{"compound": "Cd4SSe2Te", "space_group": "P-4m2", "system": "-0.5% uniaxial deformation along [001]", "method": "HSE06", "average lateral strain [%]": 0.181}
{"compound": "Ta3AlC2", "space_group": "P63/mmc", "system": "+1% uniaxial strain along [0001]", "method": "r2SCAN", "average lateral strain [%]": -0.221}
{"compound": "Hf2Mo2V", "space_group": "R-3m", "system": "+3.6% uniaxial deformation along [11-20]", "method": "r2SCAN", "average lateral strain [%]": -1.217}
{"compound": "Ba3NiO4", "space_group": "R-3c", "system": "+2% uniaxial strain along [0001]", "method": "r2SCAN", "average lateral strain [%]": -0.487}
{"compound": "BaK2Mo2O8", "space_group": "R-3m", "system": "+2% uniaxial deformation along [1-100]", "method": "r2SCAN", "average lateral strain [%]": -0.554}
{"compound": "CuPtSrZn", "space_group": "R3m", "system": "+2.4% uniaxial deformation along [1-100]", "method": "r2SCAN", "average lateral strain [%]": -0.720}
{"compound": "MoN2", "space_group": "P63/mmc", "system": "+2.4% uniaxial deformation along [11-20]", "method": "r2SCAN", "average lateral strain [%]": -0.528}
{"compound": "NpIr2Si2", "space_group": "P4/nmm", "system": "+2.25% uniaxial strain along [001]", "method": "PBEsol", "remark": "not the ground state", "average lateral strain [%]": -0.770}
{"compound": "W8Hg", "space_group": "I4/mmm", "system": "+1.2% uniaxial strain along [001]", "method": "r2SCAN", "average lateral strain [%]": -0.397}